## MgScRh4 (F-43m), at the lattice parameters of MgLaRh4
WC results
density of states N(E) averaged over approximately EF ± 0.2 eV: 0.886 states/eV per atom

## Cu2InGa (P4/mmm)
HSE12s results
density of states N(E) averaged over approximately EF ± 0.2 eV: 0.262 states/eV per atom

## BaIrSiO6 (P312), +6.75% shear strain between [0001] and [11-20]
r²SCAN results
density of states N(E) averaged over approximately EF ± 0.2 eV: 0.191 states/eV per atom
spin polarization near EF: 63.68 %
maximum local spin moment: 1.517 Bohr magnetons
strain energy: 6.896 meV per atom
σ_shear: 2.198 GPa

## CaZnGa6 (P4/mmm)
HSE results
density of states N(E) averaged over approximately EF ± 0.2 eV: 0.246 states/eV per atom